DFT results

AgBiLaO in P4/nmm by DFT (r2SCAN) -> λ at the reflectance dip 610 nm, reflectivity at the bottom of the spectral dip 20 %
MoO6Pb3 in Cmc2_1 by hybrid DFT (HSE06) -> magnetization M 0.00 μB per atom
Al2Cu3Ga2 in P4/mmm, (001) facet by DFT (r2SCAN) -> surface energy σ 0.93 J/m2
VO2 in C2/m by DFT (r2SCAN) -> magnetization 0.32 T, Fermi-level spin polarization magnitude 100 %, energy change from FM to the most stable non-FM ordering 12 meV per magnetic atom